Calculated properties

r²SCAN gives Sc3MgNi8 in R3m an E_hull of 1 meV atom⁻¹, an E_coh of 4.68 eV atom⁻¹, a density of states at the Fermi energy of 0.58 per eV per atom, a Sommerfeld constant without mass enhancement of 16.6 mJ/(mol K²) and a volumetric mass density of 6.59 g/cm3.